Simulation summary

When Sr on Hf's site next to Sr on Hf's site in HfZrO4 [Pc] (an ordered alloy) is calculated with hybrid DFT (HSE06) (remark: Sr_Hf–Sr_Hf(-4) can rearrange into a lower defect), the metastable transition level above valence band (-3/-4) is 1.51 eV and the metastable transition level below conduction band (-3/-4) is 4.07 eV.

When PtAu₂ [C2/m, no. 12] is calculated with CHGNet 0.3.0 (machine-learned potential), the lowest optical phonon at the zone centre (negative if imaginary) is 35.37 cm⁻¹.

When LiNi₃C [Pm3̄m, no. 221] is calculated with AM05 (remark: doubtful: it includes the strain energy of another functional's geometry), the formation energy is -0.05 eV per atom.

When Na3Ti4O8 [R-3m] (double counting: following, bands: r2scan, kelvin: 600, wavelength: 633) is calculated with r2SCAN+DMFT at 600 K with no U on the anions, paramagnetic, from the conductivity under 0.5 eV, the plasma energy of the conductivity under 0.5 eV by DMFT is 2.38 eV.

We ran a hydrogen-like model (on r2SCAN's band mass) on silver at an interstitial site in α-GaN (remark: a hydrogen-like estimate) and found that its defect's donor level by DD-RSH-CAM, below the conduction-band bottom is 0.03 eV.

We ran r2SCAN with HSE06 band edges on the zinc vacancy in ZnSiAsP [I2₁2₁2₁, no. 24] (remark: further charges may be stable) and found that its emission width at 300 K (electron capture at charge +2) is 0.25 eV.

We ran DFT (r2SCAN) on antifluorite Li2Te [Fm-3m] (at 300 K) and found that its median free path (heat carriers) is 38 nm, its median speed (heat carriers) is 2.0 km/s and its median lifetime (heat carriers) is 18 ps.

When Ba₉Nb₂(N₃)N₉ [P1̄, no. 2] is calculated with hybrid DFT (HSE06), the calculated band gap is 2.20 eV.

We ran Boltzmann equation in r2SCAN on Cs₂RuO₄ [Pnma, no. 62] and found that its mean width of the phonons, as a share of their frequency, in r2SCAN at 300 K is 46.9 %.

We ran r2SCAN + spin-orbit coupling on mobile holes (h⁺) in cubic double perovskite Ba₂YBiO₆ and found that its Seebeck coefficient at 300 K (doping 1e+18 per cm³) is 745 μV/K, its Seebeck coefficient at 300 K (doping 1e+19 per cm³) is 547 μV/K, its Seebeck coefficient at 300 K (doping 1e+20 per cm³) is 350 μV/K and its Seebeck coefficient at 300 K (doping 1e+21 per cm³) is 162 μV/K.

When BaRhRuO₆ [P312, no. 149] is calculated with hybrid DFT (HSE06), the calculated least direct gap is 1.24 eV.

When cadmium at the gold position in CaPdAu [C2/m, no. 12] (1 in 12) is calculated with optB88-vdW (remark: doubtful: it includes the strain energy of another functional's geometry), the substitution energy is 0.56 eV.

We ran DFT (r2SCAN) on BaMg2GeSi [I4mm] and found that its mean Bader basin volume (Ba) is 27.7 Å³, its mean Bader basin volume (Mg) is 7.6 Å³, its mean Bader basin volume (Ge) is 39.3 Å³ and its mean Bader basin volume (Si) is 39.1 Å³.

When ScRhAu2 [I4/mmm] is calculated with DFT (r2SCAN), the colour CIELAB (L*) is 78, the colour CIELAB (a*) is -2, the colour CIELAB (b*) is 1 and the colour CIELAB (C*) is 2.

We ran DFT (r2SCAN) on UZrN₂ [R3̄m, no. 166] and found that its site moments (U) is 1.64 μB and its site moments (N) is -0.05 μB.

We ran DFT (r2SCAN) on L21 Ni₂FeSn and found that its density is 9.17 g/cm³, its energy above competing phases is 104 meV/atom, its cohesive energy is 4.37 eV/atom and its states at Fermi level is 0.45 per eV per atom.

When lithium at the zinc position in kesterite Cu₂ZnGeS₄ (in the growth that favours it most) is calculated with r2SCAN with HSE06 band edges, the formation energy with Fermi level at valence band top (charge 0) is 0.92 eV and the formation energy with Fermi level at valence band top (charge -1) is 1.00 eV.

We ran hybrid DFT (HSE06) on tantalum at an interstitial site in 4H-SiC and found that its emission width at 300 K (hole capture at charge +1) is 0.41 eV.

We ran r2SCAN with HSE06 band edges on chromium at the erbium position in NaErO₂ [C2/c, no. 15] (site 4e at 0 0.31 0.25) and found that its emission width at 300 K (electron capture at charge +1) is 0.72 eV.

We ran DFT (r2SCAN) on BaMn₂As₂ [I4/mmm, no. 139] and found that its formation energy is -0.99 eV per atom.

When Rb2AgInAs2 [Ibam] is calculated with r2SCAN+rVV10, the quadrupole coupling size (As) is 50.0 MHz and the highest NQR line (As) is 25.0 MHz.

We ran DFT-PBEsol on Zr₃Ti₆CN₂ [C2/m, no. 12] and found that its volume is 14.9 Å³ per atom.

We ran r2SCAN+rVV10 on EuMnBi2 [I4/mmm] and found that its reflectance (450 nm) is 41 %, its reflectance (550 nm) is 39 %, its reflectance (633 nm) is 42 % and its reflectance (650 nm) is 43 %.

We ran r2SCAN+rVV10 on C₄H₁₄I₆N₂Pb [P2₁/c, no. 14] and found that its mean Bader charge (N) is -1.12 e, its mean Bader charge (H) is 0.24 e, its mean Bader charge (Pb) is 1.01 e, its mean Bader charge (C) is 0.04 e and its mean Bader charge (I) is -0.39 e.